With PET-OMat-S (machine-learned potential), we obtain for rock-salt ScSb (Fm-3m) a unit cell volume (8 atoms) of 204.7 Å³ and a volume per atom of 25.58 Å³.
Calculations on TiNb3C2 (P3m1) with mBEEF yield a unit cell volume (Z = 1) of 81.65 Å³.